We ran r²SCAN+rVV10 on LaRbS2 [R-3m] and found that its r.m.s. amplitude of thermal vibration of Rb along the c-axis at T = 298 K is 0.114 Å, its rms vibrational amplitude of rubidium in a direction perpendicular to c at 298 K is 0.136 Å, its r.m.s. amplitude of thermal vibration of La along the c-axis at T = 298 K is 0.104 Å, its rms vibrational amplitude of lanthanum in a direction perpendicular to c at 298 K is 0.084 Å, its r.m.s. amplitude of thermal vibration of S along the c-axis at T = 298 K is 0.105 Å and its rms vibrational amplitude of sulfur in a direction perpendicular to c at 298 K is 0.100 Å.
We ran r2SCAN meta-GGA on D022 Ga$_3$Hf and found that its r.m.s. amplitude of thermal vibration of Hf along the c-axis at T = 298 K is 0.060 Å, its rms vibrational amplitude of hafnium in a direction perpendicular to c at 298 K is 0.062 Å, its r.m.s. amplitude of thermal vibration of Ga along the c-axis at T = 298 K is 0.109 Å and its rms vibrational amplitude of gallium in a direction perpendicular to c at 298 K is 0.082 Å.
When TaFeSi (tantalum iron silicide) [Pnma] is calculated with r2SCAN meta-GGA, the √⟨u_a²⟩ of Si at 298 K is 0.061 Å, the u$_{rms}$(Si) along b at 298 K is 0.060 Å and the r.m.s. amplitude of thermal vibration of Si along the c-axis at T = 298 K is 0.066 Å.
When Sm$_2$ThS$_5$ (samarium thorium sulfide) [Pnma] is calculated with r2SCAN meta-GGA, the √⟨u_a²⟩ of Sm at 298 K is 0.088 Å, the u$_{rms}$(Sm) along b at 298 K is 0.089 Å, the r.m.s. amplitude of thermal vibration of Sm along the c-axis at T = 298 K is 0.085 Å, the √⟨u_a²⟩ of Th at 298 K is 0.082 Å, the u$_{rms}$(Th) along b at 298 K is 0.068 Å and the r.m.s. amplitude of thermal vibration of Th along the c-axis at T = 298 K is 0.075 Å.
We ran r2SCAN meta-GGA on CdZnO$_2$ (cadmium zinc oxide) [Pna2$_1$] and found that its √⟨u_a²⟩ of Cd at 298 K is 0.106 Å, its u$_{rms}$(Cd) along b at 298 K is 0.103 Å, its r.m.s. amplitude of thermal vibration of Cd along the c-axis at T = 298 K is 0.114 Å, its √⟨u_a²⟩ of Zn at 298 K is 0.095 Å, its u$_{rms}$(Zn) along b at 298 K is 0.093 Å and its r.m.s. amplitude of thermal vibration of Zn along the c-axis at T = 298 K is 0.100 Å.
When AuSc$_3$O$_6$ (gold scandium oxide) [P$\bar{1}$] is calculated with r2SCAN meta-GGA, the √⟨u_a²⟩ of Au at 298 K is 0.061 Å, the u$_{rms}$(Au) along b at 298 K is 0.051 Å, the r.m.s. amplitude of thermal vibration of Au along the c-axis at T = 298 K is 0.056 Å, the √⟨u_a²⟩ of Sc at 298 K is 0.062 Å, the u$_{rms}$(Sc) along b at 298 K is 0.069 Å and the r.m.s. amplitude of thermal vibration of Sc along the c-axis at T = 298 K is 0.073 Å.
When Mg$_3$Fe$_2$O$_7$ (magnesium iron oxide) [Cmc2$_1$] is calculated with r²SCAN+U, the √⟨u_a²⟩ of Mg at 298 K is 0.088 Å, the u$_{rms}$(Mg) along b at 298 K is 0.079 Å, the r.m.s. amplitude of thermal vibration of Mg along the c-axis at T = 298 K is 0.077 Å, the √⟨u_a²⟩ of Fe at 298 K is 0.062 Å, the u$_{rms}$(Fe) along b at 298 K is 0.060 Å and the r.m.s. amplitude of thermal vibration of Fe along the c-axis at T = 298 K is 0.065 Å.
When LiLaS2 [P21/c] is calculated with r2SCAN meta-GGA, the √⟨u_a²⟩ of S at 298 K is 0.093 Å, the u$_{rms}$(S) along b at 298 K is 0.092 Å and the r.m.s. amplitude of thermal vibration of S along the c-axis at T = 298 K is 0.100 Å.
When CrNaSeS [R3m] is calculated with r2SCAN meta-GGA, the r.m.s. amplitude of thermal vibration of S along the c-axis at T = 298 K is 0.088 Å and the rms vibrational amplitude of sulfur in a direction perpendicular to c at 298 K is 0.083 Å.
We ran r²SCAN+rVV10 on CuHg$_2$AlSe$_4$ (copper mercury aluminum selenide) [I$\bar{4}$] and found that its r.m.s. amplitude of thermal vibration of Cu along the c-axis at T = 298 K is 0.144 Å, its rms vibrational amplitude of copper in a direction perpendicular to c at 298 K is 0.143 Å, its r.m.s. amplitude of thermal vibration of Hg along the c-axis at T = 298 K is 0.183 Å, its rms vibrational amplitude of mercury in a direction perpendicular to c at 298 K is 0.165 Å, its r.m.s. amplitude of thermal vibration of Al along the c-axis at T = 298 K is 0.109 Å and its rms vibrational amplitude of aluminum in a direction perpendicular to c at 298 K is 0.107 Å.
When SrFe$_3$P$_4$O$_{14}$ [P2$_1$/c] is calculated with r²SCAN+U, the √⟨u_a²⟩ of Sr at 298 K is 0.081 Å, the u$_{rms}$(Sr) along b at 298 K is 0.104 Å, the r.m.s. amplitude of thermal vibration of Sr along the c-axis at T = 298 K is 0.086 Å, the √⟨u_a²⟩ of Fe at 298 K is 0.077 Å, the u$_{rms}$(Fe) along b at 298 K is 0.078 Å and the r.m.s. amplitude of thermal vibration of Fe along the c-axis at T = 298 K is 0.078 Å.
When TiVO$_4$ (titanium vanadium oxide) [C2/m] is calculated with r²SCAN+U, the √⟨u_a²⟩ of Ti at 298 K is 0.063 Å, the u$_{rms}$(Ti) along b at 298 K is 0.065 Å, the r.m.s. amplitude of thermal vibration of Ti along the c-axis at T = 298 K is 0.071 Å, the √⟨u_a²⟩ of V at 298 K is 0.063 Å, the u$_{rms}$(V) along b at 298 K is 0.060 Å and the r.m.s. amplitude of thermal vibration of V along the c-axis at T = 298 K is 0.061 Å.